First-principles data

With r2SCAN, we obtain for BaAu<sub>3</sub>GaS<sub>4</sub> (space group C2/m) a unit cell volume (Z = 4) of 895.7 Å³.
With r²SCAN+rVV10, we obtain for InGaSb<sub>2</sub> (space group P3m1) a cell volume V (4 atoms) of 126.2 Å³.
With rVV10, we obtain for C<sub>20</sub>H<sub>12</sub>Cl<sub>2</sub>N<sub>4</sub>O<sub>4</sub> (space group Cc) a unit cell volume of 1768 Å³ and a number of atoms in the cell of 168.
Calculations on Rb<sub>2</sub>KNiBr<sub>6</sub> (space group P2<sub>1</sub>/c) with r²SCAN+U+rVV10 yield a unit cell volume (Z = 2) of 652.0 Å³.
Calculations on Y<sub>3</sub>AlC (space group Pm-3m) with PBEsol yield a unit-cell volume (5 atoms) of 113.2 Å³.
With HSE06, we obtain for trirutile Li<sub>2</sub>GeF<sub>6</sub> a conventional cell volume of 186.5 Å³, a number of atoms in the cell of 18 and a volume per atom of 10.36 Å³.
Calculations on MoTe (space group P6<sub>3</sub>/m) with PBEsol yield a cell volume of 316.3 Å³, a number of atoms in the cell of 12 and a volume per atom of 26.36 Å³.
Calculations on Al<sub>2</sub>SbP (space group I-42d) with HSE06 yield a unit cell volume of 392.0 Å³, a number of formula units Z of 4 and a volume per atom of 24.50 Å³.
With r2SCAN, we obtain for Y<sub>3</sub>InSc<sub>4</sub>Te<sub>4</sub> (space group I4mm) a unit-cell volume of 616.1 Å³ and a number of atoms in the cell of 24.
Calculations on ScAlN2 (space group C2/m) with PET-OMAD-S (machine-learned potential) yield a unit cell volume of 235.1 Å³ and a number of formula units Z of 6.
Calculations on NaKAuP (space group Ama2) with PBEsol yield a cell volume V of 393.4 Å³, a number of atoms in the cell of 16 and a volume per atom of 24.59 Å³.
With rVV10, we obtain for CaMgRb<sub>2</sub>I<sub>6</sub> (space group Pm) a cell volume of 411.7 Å³ and a number of formula units Z of 1.